DFT results

PET-MAD-S 1.6 (machine-learned potential) predicts that LiAlSe2 (Aem2) has a formation energy of -1.22 eV/atom.
DFT (r2SCAN) predicts that NbRu (#51) has a plasma frequency of 3.01 eV, a rms Fermi velocity of 3.89 ×10⁵ m/s, a resistivity times mean free path of 23.0 ×10⁻¹⁶ Ω m², a lowest plasma frequency of 1.96 eV, a highest plasma frequency of 3.63 eV and a resistivity times mean free path along best axis of 16.4 ×10⁻¹⁶ Ω m².
DFT (r2SCAN) predicts that Ti4RhC2Se (P-6m2) has a mean Bader charge (Ti) of 1.60 e, a mean Bader charge (Rh) of -1.17 e, a mean Bader charge (C) of -2.03 e and a mean Bader charge (Se) of -1.15 e.
r²SCAN + spin-orbit coupling gives holes in RbVO2(SO4)·3H2O (P21) (remark: The holes are so heavy that they may hop rather than move in bands, which the calculation assumes) a Seebeck coefficient at 600 K (doping 1e+18 per cm³) of 855 μV/K, a Seebeck coefficient at 600 K (doping 1e+19 per cm³) of 657 μV/K, a Seebeck coefficient at 600 K (doping 1e+20 per cm³) of 458 μV/K and a Seebeck coefficient at 600 K (doping 1e+21 per cm³) of 260 μV/K.
RPBE predicts that Bi₂Fe₄O₉ (#55) has a computed band gap of 0.89 eV. Experiment gives it an optical gap of 2.13 eV (mullite-type, powder, direct transition, calcined above 873 K, diffuse reflectance).
DFT (PBEsol) gives YTiAu₂Ge₂ (#156) a density of 10.13 g/cm³, a mean distance to the nearest neighbour of 2.656 Å, a lattice constant a of 4.335 Å, a lattice constant c of 6.808 Å and a mean distance from the Ti site to its 14 nearest neighbours of 3.017 Å.
MS2 predicts that isoferroplatinum (FePt₃) has a spin moment of Fe of 3.49 μB and a spin moment of Pt of 0.15 μB. When it is measured, the ordered moment is 3.3 μB (for Fe).
DFT (r2SCAN) gives LaOs₂B₂ (#70) a field gradient Vzz (La) of 4.71 ×10²¹ V/m², a quadrupole coupling size (La) of 23.5 MHz, a highest NQR line (La) of 5.01 MHz, a field gradient Vzz (B) of -1.23 ×10²¹ V/m² and a field gradient's asymmetry (B) of 0.78.
r²SCAN+rVV10 gives Sr₂InS₄ (#2) a gap slope with pressure of -43.7 meV/GPa, a computed gap slope with log volume of 1.79 eV, a computed least direct gap slope with log volume of 1.78 eV and a hydrostatic bulk modulus of 41.0 GPa.
r²SCAN+U gives Ba₅Pu₂O₁₂ (#2) an electrons per atom (filled shells, O 2p) of 4.8 and a band centre from the valence band top (filled shells, O 2p) of -1.62 eV.
hybrid DFT (HSE06) predicts that Ba2SrO3 (Immm) has a computed least direct gap of 3.54 eV.
DFT (r2SCAN) gives Li₂YScAg₂In₂ (#115) a computed band gap of 0.00 eV.
MACE-MPA-0 (machine-learned potential) gives Fe6SnGe (P4/mmm) (on the lattice of Fe6GaGe) a lowest optical phonon at the zone centre (negative if imaginary) of 126.9 cm⁻¹.
DFT (r2SCAN) predicts that Hf₄TiZn (#123) has a plasma frequency of 3.09 eV, a rms Fermi velocity of 3.01 ×10⁵ m/s, a resistivity times mean free path of 17.0 ×10⁻¹⁶ Ω m², a lowest plasma frequency of 2.67 eV, a highest plasma frequency of 3.28 eV and a resistivity times mean free path along best axis of 14.7 ×10⁻¹⁶ Ω m².
DFT (r2SCAN) predicts that PbZrO₃ (#8) has an electrons per atom (filled shells, O 2p) of 4.9 and a band centre from the valence band top (filled shells, O 2p) of -2.20 eV.
DFT (r2SCAN) predicts that Ti2IrAu2 (Cmmm) has a resistivity times mean free path along worst axis of 24.3 ×10⁻¹⁶ Ω m².